Calculated properties

Q: What does HSE06+D3 give for Sn2Te3 (R-3m, rhombohedral)?
A: The four-phonon scattering rate normalized to the total rate for heat-carrying phonons at room temperature (BTE at the HSE06 level) is 7.8 % and the phonon MFP at 50% of cumulative κL at room temperature from the HSE06 Boltzmann transport equation is 13.3 nm.